When Al6N2PAs3 (P3m1) is calculated with DFT (r2SCAN), the conventional cell volume is 215.9 Å³, the number of atoms in the cell is 12 and the volume per atom is 17.99 Å³. We ran r²SCAN+rVV10 on PbGeSe2 (Cm, No. 8) and found that its unit cell volume (8 atoms) is 220.7 Å³ and its volume per atom is 27.59 Å³. We ran r²SCAN+rVV10 on BaB2Se4 (Cc) and found that its unit cell volume is 675.1 Å³ and its number of formula units Z is 4. We ran r²SCAN+rVV10 on Ta5WCo4 (P4/mmm) (remark: doubtful: a missing or small moment may come from starting with too little spin, or none) and found that its volume of the conventional unit cell (Z = 1) is 144.4 Å³. We ran SevenNet-l3i5 (machine-learned potential) on Ba2Zr2SSe5 (Amm2) and found that its cell volume V is 575.3 Å³ and its number of formula units Z is 2. We ran PET-OMAD-S (machine-learned potential) on cubic perovskite strontium titanate and found that its volume of the conventional unit cell is 58.85 Å³ and its number of formula units Z is 1. When KNiF3 (potassium nickel trifluoride) (I4/mcm, No. 140) is calculated with MACE-MPA-0 (machine-learned potential) (remark: not the ground state), the volume of the unit cell is 269.6 Å³ and the number of formula units Z is 4. We ran DFT (r2SCAN) on SiO2 (silica) (P6222, No. 180) and found that its unit-cell volume is 122.8 Å³, its number of atoms in the cell is 9 and its volume per atom is 13.65 Å³. We ran r²SCAN-L on the lead niobium tantalum oxide Pb2NbTaO6 (P4/mmm, No. 123) and found that its volume of the conventional unit cell is 134.6 Å³, its number of formula units Z is 1 and its volume per atom is 13.46 Å³. When EuCs2At4 (I4/mmm, No. 139) is calculated with r²SCAN+rVV10, the cell volume (14 atoms) is 800.0 Å³ and the volume per atom is 57.14 Å³. When Sc7Zn2B10 (Cmmm) is calculated with DFT (r2SCAN), the unit-cell volume is 448.0 Å³ and the number of atoms in the cell is 38. When the Sr-Au-Sn compound SrAu4Sn12 (Im-3, No. 204) is calculated with DFT (r2SCAN), the conventional cell volume is 896.6 Å³ and the number of atoms in the cell is 34. We ran r²SCAN+U+rVV10 on the rubidium thallium chromium bromide Rb3Tl3CrBr8 (C2/m, No. 12) and found that its unit cell volume is 1164 Å³ and its number of atoms in the cell is 30. We ran DFT (PBEsol) on the dysprosium aluminum silicide DyAl2Si2 (P-3m1, No. 164) (remark: not the ground state) and found that its unit cell volume is 98.13 Å³ and its number of atoms in the cell is 5. We ran vdW-DF on GaInSSe2 (Cc, No. 9) and found that its volume of the unit cell is 583.6 Å³ and its number of formula units Z is 4. When cubic lanthanum aluminate is calculated with DFT (r2SCAN), the volume of the conventional unit cell (Z = 1) is 54.17 Å³.